Simulation summary

MnSiO3 (I41/a); r2SCAN+U; energy of formation: -2.65 eV/atom; vs measured: MnSiO3 (P-1): formation enthalpy -315.7 kcal/mol, or -2.738 eV/atom (298 K, crystalline)
Na4UO5 (I4/m, tetragonal); r²SCAN; hole mass (in the ab plane): 3.6 m_e; hole mass (along c): 3.9 m_e
Ba3MgUS6 (R-3c, rhombohedral); r2SCAN+rVV10; vibrational free energy (50 K): 31 meV/atom; vibrational free energy (100 K): 27 meV/atom; vibrational free energy (200 K): 7 meV/atom; vibrational free energy (298 K): -23 meV/atom; vibrational free energy (600 K): -159 meV/atom; vibrational free energy (1000 K): -399 meV/atom
SrAu2GeS4 (I222, orthorhombic); r2SCAN+rVV10 and r2SCAN; elastic constant (C11): 91.0 GPa; elastic constant (C12): 19.5 GPa; elastic constant (C13): 33.9 GPa; elastic constant (C22): 58.2 GPa; elastic constant (C23): 24.9 GPa; elastic constant (C33): 36.9 GPa
tunisite (NaCa2Al4(CO3)4(OH)8Cl); r2SCAN+rVV10 shifted to the HSE06 gap; refractive index at long wavelengths: 1.58; electronic permittivity: 2.51; refractive index at 589 nm: 1.60; birefringence at long wavelengths: 0.036; birefringence at 589 nm: 0.037; Abbe number: 71; vs measured: refractive index 1.573 (tunisite, at 589 nm, in the basal plane)
Tl3InF6 (Fm-3m); r²SCAN; electrons per atom (filled shells, In 5p): 0.6; band centre from the valence band top (filled shells, In 5p): -4.49 eV; electrons per atom (filled shells, F 2p): 5.6; band centre from the valence band top (filled shells, F 2p): -3.26 eV
manganese (Mn) (Im-3m, cubic); r²SCAN; net moment: 0.00 μB/atom
AlTa2Te4 (P21/c, monoclinic); HSE; calculated band gap: 0.00 eV